Simulation summary

Ba₈Ge₈H₃ (No. 6); r²SCAN+rVV10; volume of the conventional unit cell (19 atoms): 535.2 Å³; volume per atom: 28.17 Å³
In₂ScAlO₆ (No. 187); SevenNet-0 (machine-learned potential); unit cell volume (10 atoms): 122.8 Å³
AgAlTeSe (No. 24); B1WC; volume of the unit cell (16 atoms): 426.6 Å³
pyrophanite (MnTiO3) (R-3); PET-OMat-S (machine-learned potential) (remark: not the ground state); volume of the unit cell (hexagonal axes, Z = 6): 338.4 Å³
Pb₂Si₄C₅Ge (No. 8); PBEsol (remark: doubtful: a reported test of magnetic order or of stability may not show what is said of it); cell volume (Z = 2): 414.2 Å³; volume per atom: 17.26 Å³
TaAu₇ (No. 229); EAM (force field); unit cell volume (16 atoms): 281.9 Å³
Ta₅C₃As₂ (No. 166); PET-OMat-S (machine-learned potential); cell volume (hexagonal axes, Z = 3): 411.5 Å³
HfAu₃ (No. 59); HSE06+D3; unit cell volume (8 atoms): 137.4 Å³; volume per atom: 17.17 Å³
zinc-blende manganous oxide; r²SCAN; unit cell volume: 102.2 Å³; number of atoms in the cell: 8
Cu₂CdSiS₃Se (No. 8); HSE06; unit cell volume: 323.4 Å³; number of atoms in the cell: 16
CsCr₂Cl₆ (No. 227); PBE; cell volume: 2039 Å³; number of formula units Z: 8; volume per atom: 28.32 Å³
BaMgAu (No. 129); HISS (remark: doubtful: it relaxed to a cell whose proportions differ from the given one's by over 8%); volume of the conventional unit cell: 184.5 Å³; number of atoms in the cell: 6
BaPbTiSnO6 (Imm2); MACE-MPA-0 (machine-learned potential); cell volume: 303.7 Å³; number of formula units Z: 2
LaAuGa2 (R-3m); HSE12s; conventional cell volume (hexagonal axes): 269.3 Å³; number of atoms in the cell: 12
K2Na3LiSb2 (P-4m2); r²SCAN; cell volume (8 atoms): 219.0 Å³; volume per atom: 27.38 Å³
ZrPt₂S₃Se₃ (No. 156); rev-vdW-DF2; unit cell volume (Z = 1): 190.2 Å³
SrCaAlGeO₆ (No. 216); r²SCAN+rVV10; unit-cell volume (40 atoms): 424.0 Å³
WAu₅ (No. 189); EAM (force field); unit cell volume (6 atoms): 104.1 Å³
Ti₂TaAlC₂ (No. 194); r²SCAN+rVV10; volume of the unit cell: 154.3 Å³; number of formula units Z: 2
Sc4SnS3 (Pnnm); r²SCAN; unit cell volume (16 atoms): 316.8 Å³; volume per atom: 19.80 Å³
CaLaNi₂As₂ (No. 164); PBEsol; volume of the conventional unit cell (6 atoms): 116.0 Å³
Mg₅Ag₃ (No. 65); PET-OMat-S (machine-learned potential); unit-cell volume: 309.0 Å³; number of atoms in the cell: 16; volume per atom: 19.31 Å³
ZrSi₃C₂Ge₂ (No. 156); r²SCAN+rVV10; conventional cell volume (8 atoms): 120.5 Å³; volume per atom: 15.06 Å³
Ba₂CoH₆ (No. 225); r²SCAN; cell volume V (Z = 4): 484.9 Å³